Q: What does r2SCAN give for Mg2Ni2In (C2/c)?
A: The nearest neighbours (Ni–Ni) is 2.29 Å, the nearest neighbours (Ni–In) is 2.53 Å and the nearest neighbours (Mg–Ni) is 2.71 Å.

Task: estimate the r2SCAN result for Mn4Fe3Al (Immm).
Answer: nearest neighbours (Fe–Fe) 2.46 Å, nearest neighbours (Mn–Al) 2.55 Å and nearest neighbours (Mn–Mn) 2.55 Å

Q: What does r2SCAN+rVV10 give for Cs7Fe4S8 (Cc)?
A: The nearest neighbours (Fe–S) is 2.17 Å and the nearest neighbours (Cs–S) is 3.40 Å.

Task: estimate the r2SCAN result for RbGa3(SeO3)2F6 (P63mc).
Answer: nearest neighbours (Se–O) 1.70 Å, nearest neighbours (Ga–O) 1.88 Å, nearest neighbours (Ga–F) 1.93 Å and nearest neighbours (Rb–O) 3.11 Å

Task: estimate the r2SCAN result for Ti6C5O (C2/m).
Answer: nearest neighbours (Ti–C) 2.10 Å and nearest neighbours (Ti–O) 2.20 Å

Task: estimate the r2SCAN result for LiPuSe2 (R-3m).
Answer: nearest neighbours (Li–Se) 2.89 Å and nearest neighbours (Pu–Se) 2.92 Å

Task: estimate the r2SCAN+rVV10 result for CsRb5Cl6 (C2/m).
Answer: nearest neighbours (Rb–Cl) 3.22 Å and nearest neighbours (Cs–Cl) 3.40 Å

Task: estimate the r2SCAN+U result for Fe7Si4O16 (P21/c).
Answer: nearest neighbours (Si–O) 1.61 Å and nearest neighbours (Fe–O) 1.96 Å

Task: estimate the r2SCAN+rVV10 result for NH4ReCl6 (C2/c).
Answer: nearest neighbours (N–H) 1.02 Å and nearest neighbours (Re–Cl) 2.31 Å

Q: What does r2SCAN+rVV10 give for Ba2YGeSe5 (Cmc21)?
A: The nearest neighbours (Ge–Se) is 2.39 Å, the nearest neighbours (Y–Se) is 2.74 Å and the nearest neighbours (Ba–Se) is 3.25 Å.

Q: What does r2SCAN+U give for MnSeO4 (Cmcm)?
A: The nearest neighbours (Se–O) is 1.63 Å and the nearest neighbours (Mn–O) is 2.10 Å.

Task: estimate the r2SCAN result for YSc2 (R-3m).
Answer: nearest neighbours (Sc–Sc) 3.28 Å and nearest neighbours (Y–Y) 3.41 Å

Task: estimate the r2SCAN result for ScRuIn (Cmcm).
Answer: nearest neighbours (Sc–Ru) 2.69 Å and nearest neighbours (Ru–In) 2.75 Å

Task: estimate the r2SCAN result for K3SbO4 (P2/c).
Answer: nearest neighbours (Sb–O) 1.95 Å and nearest neighbours (K–O) 2.51 Å

Task: estimate the r2SCAN+rVV10 result for RaSb2Cl12 (P1).
Answer: nearest neighbours (Sb–Cl) 2.33 Å and nearest neighbours (Ra–Cl) 3.39 Å

Task: estimate the r2SCAN result for Hf3Mn2Ni (P4/mmm).
Answer: nearest neighbours (Hf–Mn) 2.66 Å and nearest neighbours (Hf–Ni) 2.75 Å